Computed values

crystal  space group  theory  remark  result
ordered Ga0.75Al0.25Sb  P3m1  PBE+D3  -  volume of the unit cell 239.1 Å³; number of atoms in the cell 8
MoIn  Pm-3m  DFT (LDA)  -  cell volume V (Z = 1) 34.37 Å³
SiO2  P6322  DFT-r2SCAN  -  volume of the conventional unit cell (12 atoms) 189.2 Å³
Ga2InSe4  Cc  DFT-r2SCAN  -  volume of the conventional unit cell 1558 Å³; number of atoms in the cell 56
NaFeSe2O8  C2/m  PBE+U  -  unit cell volume (24 atoms) 343.9 Å³; volume per atom 14.33 Å³
AgNaSn2Cl6  R3  DFT-PBEsol  -  volume of the unit cell (hexagonal axes) 821.3 Å³; number of atoms in the cell 30; volume per atom 27.38 Å³
NiIrBaAs2  I-4m2  r2SCAN+rVV10  -  volume of the unit cell 205.5 Å³; number of atoms in the cell 10
ordered BaSe0.5Te0.5  R-3m  DFT-PBEsol  -  unit cell volume (hexagonal axes) 459.8 Å³; number of atoms in the cell 12
HfBaGe2Cl  Cc  PET-MAD-S 1.6 (machine-learned potential)  -  cell volume V (Z = 4) 513.5 Å³
GeSb2Se2Te2  R-3m  DFT-PBEsol  -  unit-cell volume (hexagonal axes) 552.7 Å³; number of atoms in the cell 21
Ta4GeAlC2  P-6m2  DFT-PBE  -  unit cell volume (Z = 1) 115.3 Å³
AuSn3Ta12  Fm-3  DFT-r2SCAN  -  volume of the conventional unit cell (64 atoms) 1173 Å³
MgScGaC2  P-4m2  DFT-PBEsol  -  volume of the conventional unit cell (Z = 1) 71.84 Å³
SrAg2O2  C2/c  OFR2  doubtful  volume of the conventional unit cell (Z = 4) 328.4 Å³
TlOsBr6  R-3m  DFT-PBEsol  -  cell volume V (hexagonal axes, 24 atoms) 713.7 Å³
Ba3Er2P4S16  Pbcn  revTPSS  -  cell volume V 2500 Å³; number of atoms in the cell 100
cubic CaTiO3  Pm-3m  DFT-PBEsol  -  unit cell volume 56.65 Å³; number of atoms in the cell 5; volume per atom 11.33 Å³
SbNbTe4  Cmmm  DFT (LDA)  -  unit cell volume 381.0 Å³; number of atoms in the cell 12
Au3AgZr8Hf4  I4/mmm  DFT-r2SCAN  -  unit-cell volume (Z = 2) 680.4 Å³
InCd2AgSe4  Cm  DFT-HSE06  -  unit cell volume (Z = 2) 458.9 Å³
SnGaCoLa2  P4/mmm  DFT-r2SCAN  -  cell volume 127.7 Å³; number of atoms in the cell 5
fluorite-type In2Pt  -  DFT-PBE  -  unit cell volume (Z = 4) 271.8 Å³; volume per atom 22.65 Å³
Y2Se  Cmcm  r2SCAN+rVV10  -  unit cell volume 331.3 Å³; number of atoms in the cell 12
TiNb2Si6  C222  PET-OMat-S (machine-learned potential)  -  conventional cell volume (Z = 2) 262.9 Å³